Computed values

PuIr3B2 in P6/mmm, hexagonal; r2SCAN+SOC (remark: other calculations of this phase find no net moment); magnetic moment: 5.05 μB/formula unit
BaLa22ThOTe47 in P1; r2SCAN; magnetic moment: 0.00 μB/formula unit
NaPbIrI6 in P312, trigonal; r2SCAN; magnetic moment: 0.00 μB/formula unit
Fe3PtNi2 in Cmmm, orthorhombic; PBEsol (remark: another spin order may be lower); magnetic moment: 9.61 μB/formula unit
YNi4PSe4 in R3; r2SCAN+rVV10 (remark: the magnetic order is undecided); magnetic moment: 0.89 μB/formula unit
A-site-ordered perovskite NdCu3Fe4O12; r2SCAN+U (remark: 4f moments left out); magnetic moment: 0.00 μB/formula unit
U5N4S in P6_3/mmc, hexagonal; r2SCAN (remark: the magnetic order is undecided); magnetic moment: 2.86 μB/formula unit
ZnCuSn2O6 in R3, rhombohedral; LDA (remark: another spin order may be lower); magnetic moment: 1.0 μB/formula unit
Ra2MnB6O12 in R-3, rhombohedral; r2SCAN+U; magnetic moment: 5.00 μB/formula unit
Ce2H2IBr3 in P3m1, trigonal; r2SCAN+rVV10; magnetic moment: 0.00 μB/formula unit
MnPt3Pd in Imm2, orthorhombic; PBEsol (remark: not the ground state); magnetic moment: 4.06 μB/formula unit
Na3CoO4 in Pmn2_1, orthorhombic; r2SCAN+U; magnetic moment: 4.0 μB/formula unit
NaCuTa2O6 in P4_2/nmc, tetragonal; r2SCAN; magnetic moment: 0.00 μB/formula unit
AgCu3Pd2O6 in Pmna, orthorhombic; r2SCAN (remark: the magnetic order is undecided); magnetic moment: 1.00 μB/formula unit
HfMnO4 in P2/c, monoclinic; HSE06 (remark: not the ground state); magnetic moment: 3.0 μB/formula unit
SrCaIrH5 in P4/nmm, tetragonal; r2SCAN; magnetic moment: 0.00 μB/formula unit